Calculated properties

When rhombohedral Rb2Sn2O3 (R-3m, #166) is calculated with HSE06, the cell volume (hexagonal axes) is 496.9 Å³ and the number of atoms in the cell is 21.
We ran PET-OMat-S (machine-learned potential) on Rh (elemental rhodium) and found that its conventional cell volume is 56.16 Å³ and its number of atoms in the cell is 4.